Calculated properties

CsRbBr5Cl [Pmn21] / r²SCAN+rVV10 / calculated min. direct gap: 2.53 eV
AsGa2InP2 [Cm] / DFT-HSE06 / calculated min. direct gap: 1.76 eV